First-principles data

Within r²SCAN+rVV10, tetragonal YSi₂(001) grown on cubic CdSe(100) (remark: this method failed a lab check: work of separation) is found to have a work of separation (WoS) of 1.09 J m-2.
cubic SrF₂(110) grown on defect chalcopyrite ZnAl₂Te₄(100) was studied in r²SCAN+rVV10, where its work of separation (WoS) equals 0.136 J m-2, its minimum distance across the interface d_min equals 3.18 Å and its interface dipole potential equals -0.0331 eV.
fcc Ag(111) grown on orthorhombic Ca₂Si(011), fit 2 was studied in r²SCAN+rVV10 (remark: this method failed a lab check: work of separation), where its work of separation (WoS) equals 1.38 J m-2.
Within r²SCAN+rVV10, orthorhombic AuSn₄(001) grown on rhombohedral CdCl₂(0001) (remark: this method failed a lab check: work of separation) is found to have a work of separation (WoS) of 0.20 J m-2.
bcc Na(110) grown on hexagonal YB₂(101̄1) was studied in r²SCAN+rVV10, where its work of separation (WoS) equals 1.00 J m-2, its minimum distance across the interface d_min equals 2.71 Å and its Φ(Na) − Φ(YB₂) equals -0.391 eV.
Within r²SCAN+rVV10, Fm-3m Ag(100) on Fd-3m Ti2C(100) is found to have a work of separation (WoS) of 2.01 J m-2, a minimum distance across the interface d_min of 2.44 Å and a Φ(Ag) − Φ(Ti₂C) of 0.475 eV.
Within r²SCAN+rVV10, cubic CoSi₂(111) grown on A15 Nb₃Te(111) is found to have a work of separation (WoS) of 3.73 J m-2, a minimum distance across the interface d_min of 2.54 Å and a Φ(CoSi₂) − Φ(Nb₃Te) of 1.59 eV.
tetragonal InGaP₂(112) [zincblende (110)] grown on chalcopyrite MgGeAs₂(110) was studied in r²SCAN+rVV10, where its interfacial separation energy per unit area equals 1.67 J m-2, its closest atomic contact across the interface equals 2.37 Å and its interface dipole energy equals 0.20 eV.
Within r²SCAN+rVV10, zinc-blende BeTe(110) grown on cubic FeSi(110) is found to have a work of separation (WoS) of 1.12 J m-2, a minimum distance across the interface d_min of 2.18 Å and an interface dipole potential of -0.48 eV.
tetragonal Fe₂B(211) grown on cubic AlP(110) was studied in r²SCAN+rVV10 (remark: this method failed a lab check: work of separation), where its work of separation (WoS) equals 1.94 J m-2.
F-43m CdS(110) on F-43m CdSe(110) was studied in r²SCAN+rVV10, where its work of separation (WoS) equals 1.02 J m-2 and its minimum distance across the interface d_min equals 2.55 Å.
Within r²SCAN+rVV10, cubic CoSi₂(110) grown on monoclinic BiVO₄(010), fit 3 (remark: this method failed a lab check: work of separation) is found to have a work of separation (WoS) of 1.43 J m-2.
Within r²SCAN+rVV10, bcc Na(110) grown on hexagonal NiAs(101̄0) is found to have a work of separation (WoS) of 1.49 J m-2, a minimum distance across the interface d_min of 2.80 Å and a Φ(Na) − Φ(NiAs) of -2.14 eV.
orthorhombic NiSi(001) grown on orthorhombic Pt₃Ge₂(100) was studied in r²SCAN+rVV10, where its work of separation (WoS) equals 3.11 J m-2, its minimum distance across the interface d_min equals 2.37 Å and its Φ(NiSi) − Φ(Pt₃Ge₂) equals -0.44 eV.
Within r²SCAN+rVV10, TiSi₂(010) (Fddd) grown on pyrite-type PdAs₂(111) is found to have a work of separation (WoS) of 2.54 J m-2, a minimum distance across the interface d_min of 2.33 Å and a Φ(TiSi₂) − Φ(PdAs₂) of 0.04 eV.
Within r²SCAN+rVV10, the Cr(110)/zircon-type ScPO₄(100) interface (remark: this method failed a lab check: a work of adhesion's change between two substrates) is found to have an interfacial cleavage energy of 1.07 J m-2, a work of adhesion (capped at twice the metal surface energy) of 1.07 J m-2 and a wetting angle of 131 degrees.
cubic PbSe(110) grown on rhombohedral GeTe(112̄0), fit 2 was studied in r²SCAN+rVV10, where its work of separation (WoS) equals 0.416 J m-2, its minimum distance across the interface d_min equals 2.56 Å and its interface dipole potential equals -0.327 eV.
rhombohedral Ag₃AsSe₃(112̄0) grown on tetragonal SrWO₄(112) was studied in r²SCAN+rVV10, where its work of separation (WoS) equals 0.46 J m-2, its minimum distance across the interface d_min equals 2.33 Å and its interface dipole potential equals 0.24 eV.
trigonal SnS₂(0001) grown on rhombohedral Sb₂Te₃(0001) was studied in r²SCAN+rVV10, where its work of separation (WoS) equals 0.231 J m-2, its minimum distance across the interface d_min equals 3.58 Å and its interface dipole potential equals 0.469 eV.
W(110) on NbN(001) (rock salt structure) was studied in r²SCAN+rVV10, where its interfacial cleavage energy equals 3.48 J m-2, its work of adhesion (capped at twice the metal surface energy) equals 3.48 J m-2, its wetting angle equals 96 degrees and its film–substrate separation equals 2.13 Å.
P6/mmm MgB2(0001) on I4/mcm Zr2Ni(110) was studied in r²SCAN+rVV10, where its work of separation (WoS) equals 7.04 J m-2, its minimum distance across the interface d_min equals 2.46 Å and its Φ(MgB₂) − Φ(Zr₂Ni) equals 2.50 eV.
Within r²SCAN+rVV10, orthorhombic Cu₂GeTe₃(010) grown on hexagonal CdS(112̄0) (remark: this method failed a lab check: work of separation) is found to have a work of separation (WoS) of 0.355 J m-2.
Within r²SCAN+rVV10, cubic Dy₂O₃(110) grown on cubic Cs₂SnCl₆(110) is found to have a work of separation (WoS) of 0.320 J m-2, a minimum distance across the interface d_min of 2.75 Å and an interface dipole potential of -0.599 eV.
Within r²SCAN+rVV10, hexagonal Nb₂AlC(0001) grown on cubic Ca(111) is found to have a work of separation (WoS) of 2.43 J m-2, a minimum distance across the interface d_min of 3.07 Å and a Φ(Nb₂AlC) − Φ(Ca) of 1.84 eV.